Computed values

Calculations on Sc6Zn2CN (Fm-3m) with DFT (r2SCAN) yield a plasma frequency of 1.78 eV, a rms Fermi velocity of 1.63 ×10⁵ m/s, a resistivity times mean free path of 28.9 ×10⁻¹⁶ Ω m² and a spin polarisation of current of -92 %. Calculations on Ag₄Mg₂F₉ (C2/c, No. 15) with DFT (r2SCAN) yield a plasma frequency of 0.49 eV, a rms Fermi velocity of 0.53 ×10⁵ m/s, a resistivity times mean free path of 121 ×10⁻¹⁶ Ω m², a lowest plasma frequency of 0.19 eV, a highest plasma frequency of 0.59 eV and a resistivity times mean free path along best axis of 82.8 ×10⁻¹⁶ Ω m². Calculations on Mg₅Ga (Amm2, No. 38) with DFT (r2SCAN) yield a plasma frequency of 6.49 eV, a rms Fermi velocity of 9.75 ×10⁵ m/s, a resistivity times mean free path of 12.1 ×10⁻¹⁶ Ω m², a lowest plasma frequency of 6.09 eV, a highest plasma frequency of 6.88 eV and a resistivity times mean free path along best axis of 10.9 ×10⁻¹⁶ Ω m². With DFT (r2SCAN), we obtain for CaZn₁₇Al (R3m, No. 160) a plasma frequency of 4.94 eV, a rms Fermi velocity of 7.09 ×10⁵ m/s, a resistivity times mean free path of 15.6 ×10⁻¹⁶ Ω m², a lowest plasma frequency of 4.92 eV, a highest plasma frequency of 4.95 eV and a resistivity times mean free path along best axis of 15.5 ×10⁻¹⁶ Ω m². With DFT (r2SCAN), we obtain for LaNi₂Pt₃ (P6/mmm, No. 191) a plasma frequency of 3.77 eV, a rms Fermi velocity of 3.57 ×10⁵ m/s, a resistivity times mean free path of 13.5 ×10⁻¹⁶ Ω m², a lowest plasma frequency of 3.70 eV, a highest plasma frequency of 3.91 eV and a resistivity times mean free path along best axis of 12.0 ×10⁻¹⁶ Ω m². With DFT (r2SCAN), we obtain for PdSb2O4 (P4/ncc) a plasma frequency of 0.88 eV, a rms Fermi velocity of 1.96 ×10⁵ m/s, a resistivity times mean free path of 135 ×10⁻¹⁶ Ω m², a lowest plasma frequency of 0.78 eV, a highest plasma frequency of 1.05 eV and a resistivity times mean free path along best axis of 91.3 ×10⁻¹⁶ Ω m². Calculations on GdCdGa (P-62m) with DFT (r2SCAN) yield a plasma frequency of 1.14 eV, a rms Fermi velocity of 3.02 ×10⁵ m/s, a resistivity times mean free path of 123 ×10⁻¹⁶ Ω m², a lowest plasma frequency of 0.74 eV, a highest plasma frequency of 1.67 eV and a resistivity times mean free path along best axis of 62.7 ×10⁻¹⁶ Ω m². With DFT (r2SCAN), we obtain for CaCoNiB₂ (I4̄m2, No. 119) a plasma frequency of 4.11 eV, a rms Fermi velocity of 4.92 ×10⁵ m/s, a resistivity times mean free path of 15.1 ×10⁻¹⁶ Ω m², a lowest plasma frequency of 3.78 eV, a highest plasma frequency of 4.69 eV and a resistivity times mean free path along best axis of 11.3 ×10⁻¹⁶ Ω m². Calculations on VAlB₄ (P6/mmm, No. 191) with DFT (r2SCAN) yield a plasma frequency of 4.23 eV, a rms Fermi velocity of 5.95 ×10⁵ m/s, a resistivity times mean free path of 16.8 ×10⁻¹⁶ Ω m², a lowest plasma frequency of 3.41 eV, a highest plasma frequency of 4.58 eV and a resistivity times mean free path along best axis of 14.2 ×10⁻¹⁶ Ω m². Calculations on SrLa₄Se₅ (I4/mmm, No. 139) with r2SCAN+rVV10 yield a plasma frequency of 4.30 eV, a rms Fermi velocity of 6.30 ×10⁵ m/s, a resistivity times mean free path of 17.7 ×10⁻¹⁶ Ω m², a lowest plasma frequency of 3.23 eV, a highest plasma frequency of 4.75 eV and a resistivity times mean free path along best axis of 14.7 ×10⁻¹⁶ Ω m². With DFT (r2SCAN), we obtain for YB₂C₂ (P4/mbm, No. 127) a plasma frequency of 5.20 eV, a rms Fermi velocity of 7.59 ×10⁵ m/s, a resistivity times mean free path of 15.0 ×10⁻¹⁶ Ω m², a lowest plasma frequency of 5.11 eV, a highest plasma frequency of 5.24 eV and a resistivity times mean free path along best axis of 14.1 ×10⁻¹⁶ Ω m². Calculations on W₂Zn₉Ga₃ (P3̄m1, No. 164) with DFT (r2SCAN) yield a plasma frequency of 4.28 eV, a rms Fermi velocity of 6.98 ×10⁵ m/s, a resistivity times mean free path of 19.4 ×10⁻¹⁶ Ω m², a lowest plasma frequency of 4.24 eV, a highest plasma frequency of 4.34 eV and a resistivity times mean free path along best axis of 18.8 ×10⁻¹⁶ Ω m². With DFT (r2SCAN), we obtain for Hf₂Ga (I4/mcm, No. 140) a plasma frequency of 4.10 eV, a rms Fermi velocity of 3.80 ×10⁵ m/s, a resistivity times mean free path of 12.2 ×10⁻¹⁶ Ω m², a lowest plasma frequency of 3.39 eV, a highest plasma frequency of 5.25 eV and a resistivity times mean free path along best axis of 8.51 ×10⁻¹⁶ Ω m². With DFT (r2SCAN), we obtain for Hf3Ge (I-4) a plasma frequency of 1.85 eV, a rms Fermi velocity of 1.86 ×10⁵ m/s, a resistivity times mean free path of 28.6 ×10⁻¹⁶ Ω m², a lowest plasma frequency of 1.55 eV, a highest plasma frequency of 2.33 eV and a resistivity times mean free path along best axis of 18.7 ×10⁻¹⁶ Ω m². Calculations on NbFe₃ (P6₃/mmc, No. 194) with DFT (r2SCAN) yield a plasma frequency of 2.51 eV, a rms Fermi velocity of 1.75 ×10⁵ m/s, a resistivity times mean free path of 16.2 ×10⁻¹⁶ Ω m², a lowest plasma frequency of 2.22 eV, a highest plasma frequency of 2.65 eV and a resistivity times mean free path along best axis of 14.8 ×10⁻¹⁶ Ω m². Calculations on La₂AgAuGe₂ (P6̄m2, No. 187) with DFT (r2SCAN) yield a plasma frequency of 1.32 eV, a rms Fermi velocity of 3.37 ×10⁵ m/s, a resistivity times mean free path of 114 ×10⁻¹⁶ Ω m², a lowest plasma frequency of 0.68 eV, a highest plasma frequency of 1.55 eV and a resistivity times mean free path along best axis of 85.8 ×10⁻¹⁶ Ω m². Calculations on Ba₂LaNb₅O₁₅ (P4/mbm, No. 127) with DFT (r2SCAN) yield a plasma frequency of 2.62 eV, a rms Fermi velocity of 4.79 ×10⁵ m/s, a resistivity times mean free path of 35.5 ×10⁻¹⁶ Ω m², a lowest plasma frequency of 1.51 eV, a highest plasma frequency of 4.00 eV and a resistivity times mean free path along best axis of 16.1 ×10⁻¹⁶ Ω m². Calculations on SrGa₄Sn₂ (C2/c, No. 15) with DFT (r2SCAN) yield a plasma frequency of 4.35 eV, a rms Fermi velocity of 8.53 ×10⁵ m/s, a resistivity times mean free path of 23.6 ×10⁻¹⁶ Ω m², a lowest plasma frequency of 2.51 eV, a highest plasma frequency of 5.12 eV and a resistivity times mean free path along best axis of 17.7 ×10⁻¹⁶ Ω m². With DFT (r2SCAN), we obtain for MgCo₆P₄ (P6̄m2, No. 187) a plasma frequency of 2.30 eV, a rms Fermi velocity of 2.38 ×10⁵ m/s, a resistivity times mean free path of 25.9 ×10⁻¹⁶ Ω m², a lowest plasma frequency of 2.09 eV, a highest plasma frequency of 2.68 eV and a resistivity times mean free path along best axis of 17.7 ×10⁻¹⁶ Ω m². With DFT (r2SCAN), we obtain for Ti₂Ir₃Sn₂ (R3m, No. 160) a plasma frequency of 1.58 eV, a rms Fermi velocity of 1.45 ×10⁵ m/s, a resistivity times mean free path of 31.5 ×10⁻¹⁶ Ω m², a lowest plasma frequency of 1.31 eV, a highest plasma frequency of 2.02 eV and a resistivity times mean free path along best axis of 20.8 ×10⁻¹⁶ Ω m². Calculations on Sc₄CuC₂ (Cmcm, No. 63) with DFT (r2SCAN) yield a plasma frequency of 1.58 eV, a rms Fermi velocity of 1.79 ×10⁵ m/s, a resistivity times mean free path of 40.2 ×10⁻¹⁶ Ω m², a lowest plasma frequency of 1.00 eV, a highest plasma frequency of 2.32 eV and a resistivity times mean free path along best axis of 22.4 ×10⁻¹⁶ Ω m². Calculations on Rh₃Pt₄Cu₂ (C2/m, No. 12) with DFT (r2SCAN) yield a plasma frequency of 3.68 eV, a rms Fermi velocity of 2.52 ×10⁵ m/s, a resistivity times mean free path of 10.7 ×10⁻¹⁶ Ω m², a lowest plasma frequency of 2.75 eV, a highest plasma frequency of 4.30 eV and a resistivity times mean free path along best axis of 8.80 ×10⁻¹⁶ Ω m². With DFT (r2SCAN), we obtain for Y2AgGa3 (Cm) a plasma frequency of 3.42 eV, a rms Fermi velocity of 4.64 ×10⁵ m/s, a resistivity times mean free path of 21.2 ×10⁻¹⁶ Ω m², a lowest plasma frequency of 3.11 eV, a highest plasma frequency of 3.80 eV and a resistivity times mean free path along best axis of 17.8 ×10⁻¹⁶ Ω m². With DFT (r2SCAN), we obtain for Ti5Re4Ga (P4/mmm) a plasma frequency of 4.77 eV, a rms Fermi velocity of 4.65 ×10⁵ m/s, a resistivity times mean free path of 11.1 ×10⁻¹⁶ Ω m², a lowest plasma frequency of 2.68 eV, a highest plasma frequency of 5.52 eV and a resistivity times mean free path along best axis of 8.28 ×10⁻¹⁶ Ω m². Calculations on Ca₄AlN (Cmcm, No. 63) with r2SCAN+rVV10 yield a plasma frequency of 1.92 eV, a rms Fermi velocity of 3.16 ×10⁵ m/s, a resistivity times mean free path of 47.4 ×10⁻¹⁶ Ω m², a lowest plasma frequency of 0.60 eV, a highest plasma frequency of 2.95 eV and a resistivity times mean free path along best axis of 22.9 ×10⁻¹⁶ Ω m². Calculations on ZrRu₄Ga₃ (R3̄m, No. 166) with DFT (r2SCAN) yield a plasma frequency of 4.20 eV, a rms Fermi velocity of 3.70 ×10⁵ m/s, a resistivity times mean free path of 11.6 ×10⁻¹⁶ Ω m², a lowest plasma frequency of 3.95 eV, a highest plasma frequency of 4.32 eV and a resistivity times mean free path along best axis of 10.8 ×10⁻¹⁶ Ω m². Calculations on Ti₅CrCo₆ (Cmmm, No. 65) with DFT (r2SCAN) yield a plasma frequency of 2.94 eV, a rms Fermi velocity of 3.28 ×10⁵ m/s, a resistivity times mean free path of 20.2 ×10⁻¹⁶ Ω m², a lowest plasma frequency of 2.55 eV, a highest plasma frequency of 3.17 eV and a resistivity times mean free path along best axis of 17.1 ×10⁻¹⁶ Ω m². Calculations on Ni3S2 (Cmcm) with DFT (r2SCAN) yield a plasma frequency of 2.78 eV, a rms Fermi velocity of 2.69 ×10⁵ m/s, a resistivity times mean free path of 18.4 ×10⁻¹⁶ Ω m², a lowest plasma frequency of 2.11 eV, a highest plasma frequency of 3.11 eV and a resistivity times mean free path along best axis of 15.1 ×10⁻¹⁶ Ω m². With DFT (r2SCAN), we obtain for Ag₄Au₂In (C2/m, No. 12) a plasma frequency of 7.16 eV, a rms Fermi velocity of 11.4 ×10⁵ m/s, a resistivity times mean free path of 11.4 ×10⁻¹⁶ Ω m², a lowest plasma frequency of 5.48 eV, a highest plasma frequency of 8.16 eV and a resistivity times mean free path along best axis of 9.02 ×10⁻¹⁶ Ω m². Calculations on Ba₃Pt₄Zn₂In₂ (P3̄m1, No. 164) with DFT (r2SCAN) yield a plasma frequency of 3.50 eV, a rms Fermi velocity of 5.98 ×10⁵ m/s, a resistivity times mean free path of 25.5 ×10⁻¹⁶ Ω m², a lowest plasma frequency of 2.55 eV, a highest plasma frequency of 3.89 eV and a resistivity times mean free path along best axis of 20.8 ×10⁻¹⁶ Ω m². With DFT (r2SCAN), we obtain for Hf₃Cu₂Ga₄ (Cm, No. 8) a plasma frequency of 3.12 eV, a rms Fermi velocity of 3.78 ×10⁵ m/s, a resistivity times mean free path of 20.0 ×10⁻¹⁶ Ω m², a lowest plasma frequency of 2.84 eV, a highest plasma frequency of 3.60 eV and a resistivity times mean free path along best axis of 15.3 ×10⁻¹⁶ Ω m². Calculations on half-Heusler LiInSn with DFT (r2SCAN) yield a plasma frequency of 1.21 eV, a rms Fermi velocity of 5.75 ×10⁵ m/s and a resistivity times mean free path of 201 ×10⁻¹⁶ Ω m².